{"formula": "trigonal tellurium", "xc": "PET-OMat-S (machine-learned potential)", "unit cell volume (3 atoms) [Å³]": 105.5, "volume per atom [Å³]": 35.17}
{"formula": "Al6C3N2", "sg": "R-3m", "xc": "r²SCAN+rVV10", "volume of the unit cell (hexagonal axes) [Å³]": 367.6, "number of formula units Z": 3, "volume per atom [Å³]": 11.14}
{"formula": "SiI3", "sg": "Pnma", "xc": "HSE06+D3", "cell volume (Z = 8) [Å³]": 1252}
{"formula": "Sn2HfZrO6", "sg": "R3m", "xc": "AM05", "unit-cell volume (hexagonal axes) [Å³]": 429.9, "number of formula units Z": 3}
{"formula": "LiInF4 (lithium indium fluoride)", "sg": "Cmmm", "xc": "PET-MAD-S 1.6 (machine-learned potential)", "conventional cell volume (12 atoms) [Å³]": 144.8}
{"formula": "In4LiP3TeS", "sg": "Imm2", "xc": "r²SCAN+rVV10", "unit cell volume (20 atoms) [Å³]": 521.8}
{"formula": "K3In2Te4 (potassium indium telluride)", "sg": "P-1", "xc": "r²SCAN", "unit-cell volume [Å³]": 777.4, "number of formula units Z": 2}
{"formula": "SrSnS3 (strontium tin sulfide)", "sg": "C2/m", "xc": "AM05", "unit cell volume (Z = 4) [Å³]": 483.6}
{"formula": "Ti7NiSi8 (titanium nickel silicide)", "sg": "Cm", "xc": "GGA-PBE", "unit-cell volume (Z = 2) [Å³]": 472.4}
{"formula": "MgHgTe2 (magnesium mercury telluride)", "sg": "R3m", "xc": "r²SCAN", "conventional cell volume (hexagonal axes) [Å³]": 415.4, "number of formula units Z": 3, "volume per atom [Å³]": 34.61}
{"formula": "In3Al2N5 (indium aluminum nitride)", "sg": "I-4m2", "xc": "PET-OMAD-S (machine-learned potential)", "volume of the unit cell [Å³]": 266.3, "number of formula units Z": 2, "volume per atom [Å³]": 13.32}
{"formula": "TaSiO4", "sg": "Pmma", "xc": "r²SCAN", "volume of the conventional unit cell (Z = 2) [Å³]": 150.6}
{"formula": "Hf2N2ICl", "sg": "P21/m", "xc": "r²SCAN+D4", "unit cell volume (12 atoms) [Å³]": 235.6, "volume per atom [Å³]": 19.63}
{"formula": "AuGeTe", "sg": "P213", "xc": "r²SCAN", "unit cell volume [Å³]": 282.2, "number of formula units Z": 4}
{"formula": "Mg2Co2Ga", "sg": "Immm", "xc": "PET-OMat-S (machine-learned potential)", "cell volume [Å³]": 153.8, "number of formula units Z": 2}
{"formula": "CdPb4TeSe4", "sg": "I4/m", "xc": "PET-MAD-S 1.6 (machine-learned potential)", "volume of the conventional unit cell (Z = 2) [Å³]": 587.8, "volume per atom [Å³]": 29.39}
{"formula": "Nb6AsSe2", "sg": "Pnnm", "xc": "r²SCAN", "cell volume V [Å³]": 623.9, "number of atoms in the cell": 36, "volume per atom [Å³]": 17.33}
{"formula": "intermetallic TiMo2WFe8", "sg": "P3m1", "xc": "DFT-LDA", "unit cell volume (12 atoms) [Å³]": 136.8}
{"formula": "intermetallic Fe3CoPtNi5", "sg": "Pm", "xc": "MACE-MPA-0 (machine-learned potential)", "volume of the unit cell [Å³]": 118.4, "number of atoms in the cell": 10, "volume per atom [Å³]": 11.84}
{"formula": "LiAg3O2", "sg": "Amm2", "xc": "DFT-LDA", "conventional cell volume (12 atoms) [Å³]": 155.6}
{"formula": "spinel CdYb2S4", "xc": "vdW-DF3-opt2", "volume of the unit cell (Z = 8) [Å³]": 1366, "volume per atom [Å³]": 24.40}
{"formula": "Hf3SnS8 (hafnium tin sulfide)", "sg": "P2", "xc": "SOGGA11", "volume of the unit cell [Å³]": 271.1, "number of formula units Z": 1}
{"formula": "InAg2BS4", "sg": "I-4", "xc": "PET-OMat-S (machine-learned potential)", "unit-cell volume [Å³]": 329.6, "number of formula units Z": 2, "volume per atom [Å³]": 20.60}
{"formula": "Sc4Se3S2", "sg": "C2/m", "xc": "r²SCAN", "volume of the conventional unit cell (18 atoms) [Å³]": 387.4}